Computed values

Formula & Space group & Method & Harmonic vibrational heat capacity at 298 K calculated with r2SCAN [J/(mol K)] \\
\hline
triclinic Be$_{2}$Nb$_{2}$O$_{7}$ & P$\bar{1}$, No. 2 & r²SCAN, harmonic, at constant volume & 185 \\
Ba3Sr4O7 & R-3m & r²SCAN+rVV10, harmonic, at constant volume & 319 \\